DFT results

Q: What does r²SCAN give for RbDy2CuSeS3 [Cmcm]?
A: The m*_DOS (electrons) is 1.0 m₀, the conduction band effective density of states Nc at 300 K is 2.5e+19 cm^-3, the energy separation between the two lowest conduction bands is 0.00 eV, the hole eff. mass is 0.86 m₀, the hole DOS effective mass is 1.2 m₀ and the 300 K effective density of valence-band states NV is 3.5e+19 cm^-3.

Q: What does r²SCAN give for Mg5Au4Ge [#123] (remark: metallic, and in good metals electrons carry most of the heat)?
A: The bulk-to-shear modulus ratio is 3.16, the longitudinal wave velocity is 3.59 km/s, the transverse elastic wave velocity vt is 1.69 km/s, the mean sound velocity vm is 1.91 km/s, the Debye temperature (ΘD) is 217 K and the minimum phonon thermal conductivity is 0.57 W m⁻¹ K⁻¹.

Task: estimate the HSE06+SOC result for holes in Ba2MgSeO6 [Fm-3m].
Answer: Seebeck coefficient (1e+18 cm⁻³ doping, 600 K) 819 μV K⁻¹, Seebeck coefficient (1e+19 cm⁻³ doping, 600 K) 620 μV K⁻¹, Seebeck coefficient (1e+20 cm⁻³ doping, 600 K) 422 μV K⁻¹ and Seebeck coefficient (1e+21 cm⁻³ doping, 600 K) 226 μV K⁻¹

Q: What does r²SCAN give for MgZr [#164]?
A: The 4d-projected local density of states at the Fermi level per eV per zirconium atom is 0.68.

Task: estimate the r2SCAN+rVV10 shifted to the HSE06 gap result for Rb4Ce3USe8 [#166].
Answer: long-wavelength index of refraction 2.30, optical permittivity ε_opt 5.30, refractive index n (λ = 589 nm) 2.21, long-wavelength birefringence 0.214, optical anisotropy Δn (589 nm) 0.004 and direct absorption onset at α = 1 μm⁻¹ 1.23 eV

Q: What does r²SCAN give for YFeSi [#129]?
A: The log-log slope of magnetic moment versus volume is 0.27 and the bulk modulus B is 95.1 GPa.

Task: estimate the HSE06 result for LaYGa2O6 [Pmc21].
Answer: theoretical band gap 5.44 eV

Q: What does r²SCAN give for YIr4In [#216]?
A: The unscreened plasma frequency is 3.43 eV, the r.m.s. Fermi speed is 2.79 ×10⁵ m/s and the ρ0λ product is 12.4 ×10⁻¹⁶ Ω m².